Computed values

crystal	space group	case	functional	remark	result
Sr4Bi2O9	P21/c, No. 14	antisite bismuth on the strontium sublattice (Bi_Sr), 4e site (0.16, 0.0, 0.67), in equilibrium with the decomposition products of the host	r2SCAN with HSE06 band edges	further charges may be stable	E_f(q = +3, E_F = E_VBM) -5.14 eV; E_f(q = +1, E_F = E_VBM) -2.04 eV
CsPrS2	R-3m	N on S's site, in the growth that favours it most	r2SCAN+rVV10 with HSE06 band edges	further charges may be stable	E_f(q = +2, E_F = E_VBM) -0.02 eV; E_f(q = +1, E_F = E_VBM) 1.00 eV; E_f(q = 0, E_F = E_VBM) 2.11 eV; E_f(q = -1, E_F = E_VBM) 3.11 eV